First-principles data

Q: What does r2SCAN+D3(BJ)-ATM give for Ti₄Zn in I4/mmm, No. 139 (under biaxial strain of +2.4% in the (100) plane)?
A: The volume is 16.8 Å³ per atom.

Q: What does r²SCAN give for Na₂CoCuH₆ in P3̄m1, No. 164?
A: The nearest neighbours (Co–H) is 1.56 Å, the nearest neighbours (Cu–H) is 1.86 Å and the nearest neighbours (Na–H) is 2.46 Å.

Q: What does HSE give for CuGaGeTe₄ (101) in I4̄, No. 82 (top layer Te, then Cu, from the bulk band edges)?
A: The surface electron affinity is 4.78 eV.

Q: What does r²SCAN give for Ti₂VAl in Cmcm, No. 63?
A: The Curie temperature is 653 K, the mean field temperature is 788 K, the Curie Weiss temperature is 788 K and the magnon bandwidth is 309 meV.

Q: What does r²SCAN give for Mg₂Ni₂AuZn₅ in P4/mbm, No. 127?
A: The states at the Fermi level per eV per atom of its element (Ni 3d) is 0.46, the states at the Fermi level per eV per atom of its element (Au 5d) is 0.065 and the states at the Fermi level per eV per atom of its element (Zn 3d) is 0.008.

Task: estimate the r2SCAN+U result for NiPd2O2(SeO4) in C2/c.
Answer: nearest neighbours (Se–O) 1.80 Å, nearest neighbours (Ni–O) 1.95 Å and nearest neighbours (Pd–O) 1.96 Å

Q: What does r2SCAN+rVV10 with HSE06 band edges give for Mg on Ga's site in Ga5As3Se3 in Pmm2 (site 2g at 0 0.34 0.01) (remark: further charges may be stable)?
A: The transition level above valence band (0/-1) is 0.54 eV and the transition level below conduction band (0/-1) is 0.93 eV.

Task: estimate the r2SCAN with spin–orbit coupling result for hole transport in SnS₂ (tin(IV) sulfide) in R3̄m, No. 166.
Answer: Seebeck coefficient at 300 K (doping 1e+18 per cm³) 682 μV/K, Seebeck coefficient at 300 K (doping 1e+19 per cm³) 484 μV/K, Seebeck coefficient at 300 K (doping 1e+20 per cm³) 285 μV/K and Seebeck coefficient at 300 K (doping 1e+21 per cm³) 94 μV/K

Q: What does r²SCAN give for ScPd₆In₅ in Cmmm, No. 65?
A: The width of hyperbolic range is 0.00 eV and the mean interband ε2 from 800 to 2500 nm is 29.

Q: What does r2SCAN+rVV10 give for the Ti-terminated Ti₂GaC(0001)/Ag(001) interface?
A: The work of separation is 3.10 J/m², the work of adhesion (at most twice the metal's surface energy) is 2.59 J/m², the contact angle is 0 degrees and the spacing is 2.29 Å.

Task: estimate the r²SCAN result for HfTiC in P3m1, No. 156.
Answer: computed band gap 0.00 eV

Q: What does r2SCAN+rVV10 give for AgCuMgSiTe3Se in Pc?
A: The formation energy is -0.38 eV per atom.

Q: What does PET-OMat-S (machine-learned potential) give for Ti₂Te in I4/mmm, No. 139?
A: The formation energy is -0.39 eV per atom.

Q: What does r²SCAN give for FeCo₁₀B₃ (100) in Fm3̄m, No. 225?
A: The surface energy is 2.72 J/m².

Task: estimate the HSE result for Li₂SnI₆ in P3̄1m, No. 162.
Answer: computed band gap 1.40 eV

Task: estimate the r2SCAN+rVV10 result for C₃₀H₃₉N₃O₇ in P1, No. 1.
Answer: energy above hull 157 meV/atom, cohesive energy 4.76 eV/atom and density 1.33 g/cm³

Q: What does r2SCAN+rVV10 give for amorphous 85Ta₂O₅-15Al₂O₃ (mol%) (remark: a learned potential made the glass; this method failed its lab check; its conductivities tend to be low)?
A: The Allen-Feldman thermal conductivity (100 K) is 0.353 W/(m K), the Allen-Feldman thermal conductivity (150 K) is 0.472 W/(m K), the Allen-Feldman thermal conductivity (200 K) is 0.558 W/(m K), the Allen-Feldman thermal conductivity (250 K) is 0.622 W/(m K), the Allen-Feldman thermal conductivity (400 K) is 0.736 W/(m K) and the Allen-Feldman thermal conductivity (500 K) is 0.775 W/(m K).

Task: estimate the r²SCAN result for Cr₄AlSiC₂ in P6̄m2, No. 187.
Answer: nearest neighbours (Cr–C) 1.97 Å, nearest neighbours (Cr–Si) 2.50 Å and nearest neighbours (Cr–Al) 2.67 Å

Task: estimate the r²SCAN result for the (In_Ga–In_Ga) defect complex in wurtzite gallium(III) nitride.
Answer: lowest energy found relative to the nearest pair (charge 0, 4.5 Å apart) -0.07 eV

Task: estimate the r2SCAN+rVV10 result for P-4m2 InGaP2(001) [zincblende (100)] on I4mm Pb2ZrTiO6(110) [perovskite (100)].
Answer: work of separation 1.28 J/m², shortest distance across 1.88 Å and interface dipole 0.958 eV

Q: What does r²SCAN give for the 119Sn Mössbauer spectrum of La2Au2SnGe in P3m1?
A: The isomer shift against CaSnO3 or SnO2 (Sn) is 1.75 mm/s, the quadrupole splitting (Sn) is 0.12 mm/s, the field gradient Vzz (Sn) is -1.47 ×10²¹ V/m² and the field gradient's asymmetry (Sn) is 0.00.

Q: What does r²SCAN give for Nb₃CrC₂N₂ in P3m1, No. 156 (using the Nb₃MoC₂N₂ cell parameters)?
A: The reflectance at 589 nm is 46.08 %, the refractive index at 589 nm is 3.570, the extinction coefficient at 589 nm is 2.366, the refractive index at 193 nm is 1.962 and the extinction coefficient at 193 nm is 2.358.

Q: What does HSE give for FeZrCl₆ in P3̄1c, No. 163?
A: The computed band gap is 3.24 eV.

Task: estimate the r²SCAN result for IrSbTe in P2₁3, No. 198.
Answer: volume 22.3 Å³ per atom